First-principles data

Crystal & Space group & System & Functional & Result \\
\hline
Y$_4$GeSiC & Cmcm & - & r²SCAN & average volume per atom 23.7 Å3/atom \\
MgScPdNi & F$\bar{4}$3m & - & SOGGA & formation enthalpy -0.52 eV per atom \\
RbNa$_2$Au$_3$As$_2$ & R$\bar{3}$m & - & r2SCAN+rVV10 & average Bader volume per Rb atom 26.6 Å3; average Bader volume per Na atom 10.4 Å3; average Bader volume per Au atom 26.5 Å3; average Bader volume per As atom 32.7 Å3 \\
Ba$_2$GeTe$_2$Se$_2$ & P2$_1$/m & Ge vacancy defect, at the allowed chemical potentials that minimize its formation energy & r2SCAN+rVV10 with HSE06 band edges & defect formation energy at the valence band maximum (q = +2) 0.89 eV; defect formation energy at the valence band maximum (q = +1) 1.29 eV; defect formation energy at the valence band maximum (q = 0) 1.85 eV; defect formation energy at the valence band maximum (q = -2) 3.89 eV; defect formation energy at the valence band maximum (q = -3) 5.72 eV; defect formation energy at the valence band maximum (q = -4) 7.59 eV \\
CaMgIn & Pnma & - & r²SCAN & average volume per atom 27.5 Å3/atom \\
Zr$_4$TiZn(101) & P4/mmm & 12.0-Å-thick slab & r²SCAN & ⟨d$_{NN}$⟩ 2.970 Å; height difference between the highest and lowest nuclei in the film 10.98 Å; minimum interatomic distance 2.901 Å \\
La$_2$MnGe$_3$ & Pmm2 & - & r²SCAN & Drude plasma frequency 2.80 eV; rms band velocity at the Fermi level 3.88 ×10⁵ m/s; λ × ρ$_0$ 27.1 ×10⁻¹⁶ Ω m²; lowest Drude plasma frequency 2.47 eV; largest principal plasma frequency 3.13 eV; electrical resistivity times electron mean free path (ρ·λ) for transport along the best axis 23.8 ×10⁻¹⁶ Ω m² \\
Ba$_2$Pd$_{12}$Si$_7$ & P$\bar{6}$ & - & r²SCAN & worst-axis ρ$_{0λ}$ 35.4 ×10⁻¹⁶ Ω m² \\